Computed values

CoIrSc2 (P4/mmm) by r²SCAN -> Co quadrupolar coupling constant C_Q (absolute value) 8.03 MHz, highest nuclear quadrupole resonance frequency of cobalt 1.72 MHz
dicalcium nitride (Ca2N) (R-3m) by r2SCAN+rVV10 -> N quadrupolar coupling constant C_Q (absolute value) 0.685 MHz, highest nuclear quadrupole resonance frequency of nitrogen 0.514 MHz
KLuS3Zn (Cmcm) by r²SCAN -> Lu quadrupolar coupling constant C_Q (absolute value) 999 MHz, highest nuclear quadrupole resonance frequency of lutetium 212 MHz, electric field gradient (EFG) V_zz at zinc nuclei -4.29 ×10²¹ V/m², η of the EFG at Zn 0.23, Zn quadrupolar coupling constant C_Q (absolute value) 12.7 MHz, highest nuclear quadrupole resonance frequency of zinc 3.76 MHz
Tl2PbCu2Br6 (C2/m) by r2SCAN+rVV10 -> Cu quadrupolar coupling constant C_Q (absolute value) 52.4 MHz, highest nuclear quadrupole resonance frequency of copper 26.2 MHz
PdTa2Ti5 (Fmm2) by r²SCAN -> Pd quadrupolar coupling constant C_Q (absolute value) 18.9 MHz, highest nuclear quadrupole resonance frequency of palladium 5.01 MHz
Ba2In4GaAl3 (P-4m2) by r²SCAN -> Ga quadrupolar coupling constant C_Q (absolute value) 26.1 MHz, highest nuclear quadrupole resonance frequency of gallium 13.1 MHz
TiPt3Al (C2/c) by r²SCAN -> Al quadrupolar coupling constant C_Q (absolute value) 2.42 MHz, highest nuclear quadrupole resonance frequency of aluminum 0.701 MHz
Sr2Ir2Zn (Immm) by r²SCAN -> Zn quadrupolar coupling constant C_Q (absolute value) 25.9 MHz, highest nuclear quadrupole resonance frequency of zinc 6.92 MHz
CoNiO6Te (P42nm) by r2SCAN+U -> Co quadrupolar coupling constant C_Q (absolute value) 132 MHz, highest nuclear quadrupole resonance frequency of cobalt 28.1 MHz, electric field gradient (EFG) V_zz at tellurium nuclei 2.51 ×10²¹ V/m², η of the EFG at Te 0.02
Ba3SrAs2N (Immm) by r2SCAN+rVV10 -> As quadrupolar coupling constant C_Q (absolute value) 21.7 MHz, highest nuclear quadrupole resonance frequency of arsenic 10.9 MHz, electric field gradient (EFG) V_zz at nitrogen nuclei 5.85 ×10²¹ V/m², η of the EFG at N 0.54, N quadrupolar coupling constant C_Q (absolute value) 2.89 MHz, highest nuclear quadrupole resonance frequency of nitrogen 2.56 MHz
Au4Ga3Sr2Zn (P-4m2) by r²SCAN -> Zn quadrupolar coupling constant C_Q (absolute value) 7.74 MHz, highest nuclear quadrupole resonance frequency of zinc 2.32 MHz
GaRu2Zr (P4/mmm) by r²SCAN -> Zr quadrupolar coupling constant C_Q (absolute value) 1.86 MHz, highest nuclear quadrupole resonance frequency of zirconium 0.557 MHz, electric field gradient (EFG) V_zz at gallium nuclei -3.95 ×10²¹ V/m², η of the EFG at Ga 0.00, Ga quadrupolar coupling constant C_Q (absolute value) 16.3 MHz, highest nuclear quadrupole resonance frequency of gallium 8.17 MHz
IrLa2MgO6 (R-3) by r²SCAN -> Mg quadrupolar coupling constant C_Q (absolute value) 2.06 MHz, highest nuclear quadrupole resonance frequency of magnesium 0.611 MHz, electric field gradient (EFG) V_zz at oxygen nuclei 7.85 ×10²¹ V/m², η of the EFG at O 0.36, O quadrupolar coupling constant C_Q (absolute value) 4.86 MHz, highest nuclear quadrupole resonance frequency of oxygen 1.42 MHz
Cu2Ge2Yb (I4/mmm) by r²SCAN -> Ge quadrupolar coupling constant C_Q (absolute value) 26.1 MHz, highest nuclear quadrupole resonance frequency of germanium 4.34 MHz
CrGaMoO6 (P42nm) by r2SCAN+U -> Cr quadrupolar coupling constant C_Q (absolute value) 1.31 MHz, highest nuclear quadrupole resonance frequency of chromium 0.658 MHz, electric field gradient (EFG) V_zz at molybdenum nuclei -3.33 ×10²¹ V/m², η of the EFG at Mo 0.93, Mo quadrupolar coupling constant C_Q (absolute value) 1.77 MHz, highest nuclear quadrupole resonance frequency of molybdenum 0.473 MHz
CuKTe (P63/mmc) by r2SCAN+rVV10 -> Cu quadrupolar coupling constant C_Q (absolute value) 49.0 MHz, highest nuclear quadrupole resonance frequency of copper 24.5 MHz, electric field gradient (EFG) V_zz at tellurium nuclei -13.0 ×10²¹ V/m², η of the EFG at Te 0.00
Cu2K2S4Th (C2/m) by r²SCAN -> Cu quadrupolar coupling constant C_Q (absolute value) 6.01 MHz, highest nuclear quadrupole resonance frequency of copper 3.29 MHz, electric field gradient (EFG) V_zz at thorium nuclei 14.0 ×10²¹ V/m², η of the EFG at Th 0.17, Th quadrupolar coupling constant C_Q (absolute value) 1054 MHz, highest nuclear quadrupole resonance frequency of thorium 314 MHz
Mn6N2NiPd (P4/mmm) by r²SCAN -> N quadrupolar coupling constant C_Q (absolute value) 0.249 MHz, highest nuclear quadrupole resonance frequency of nitrogen 0.212 MHz
CuGe4La2Pd3 (P-4m2) by r²SCAN -> Cu quadrupolar coupling constant C_Q (absolute value) 1.62 MHz, highest nuclear quadrupole resonance frequency of copper 0.809 MHz
InIrPdZn (Pmmm) by r²SCAN -> Zn quadrupolar coupling constant C_Q (absolute value) 11.7 MHz, highest nuclear quadrupole resonance frequency of zinc 3.46 MHz, electric field gradient (EFG) V_zz at indium nuclei 8.69 ×10²¹ V/m², η of the EFG at In 0.04, In quadrupolar coupling constant C_Q (absolute value) 162 MHz, highest nuclear quadrupole resonance frequency of indium 27.0 MHz
Sc4NIBr4 (C2/m) by r2SCAN+rVV10 -> I quadrupolar coupling constant C_Q (absolute value) 554 MHz, highest nuclear quadrupole resonance frequency of iodine 153 MHz
RbLi6TaO6 (R-3m) by r²SCAN -> Li quadrupolar coupling constant C_Q (absolute value) 0.229 MHz, highest nuclear quadrupole resonance frequency of lithium 0.116 MHz, electric field gradient (EFG) V_zz at tantalum nuclei 13.1 ×10²¹ V/m², η of the EFG at Ta 0.00, Ta quadrupolar coupling constant C_Q (absolute value) 1006 MHz, highest nuclear quadrupole resonance frequency of tantalum 216 MHz
Al2Cu2HfNi2Ti (P-4m2) by r²SCAN -> Ti quadrupolar coupling constant C_Q (absolute value) 5.14 MHz, highest nuclear quadrupole resonance frequency of titanium 1.10 MHz, electric field gradient (EFG) V_zz at nickel nuclei 0.44 ×10²¹ V/m², η of the EFG at Ni 0.79, Ni quadrupolar coupling constant C_Q (absolute value) 1.71 MHz, highest nuclear quadrupole resonance frequency of nickel 0.940 MHz
I6MgSbTl (P312) by r2SCAN+rVV10 -> I quadrupolar coupling constant C_Q (absolute value) 543 MHz, highest nuclear quadrupole resonance frequency of iodine 145 MHz